Calculated properties

formula	space group	theory	result
NaBN2H6	P2_1/c	DFT-r2SCAN	frequency of the highest phonon mode 3490 cm^-1; phonon band centre 1125 cm^-1; Debye temperature θD from the average phonon frequency 2159 K; maximum phonon gap 1004 cm^-1; ZPVE 209.3 meV/atom; specific heat at constant volume at 298 K 1.51 J g⁻¹ K⁻¹
NdBr3	Cmcm	r²SCAN+rVV10	frequency of the highest phonon mode 197 cm^-1; highest long-wavelength LO phonon frequency ωLO 197 cm^-1; phonon band centre 113 cm^-1; Debye temperature θD from the average phonon frequency 216 K; maximum phonon gap 0 cm^-1; ZPVE 21.0 meV/atom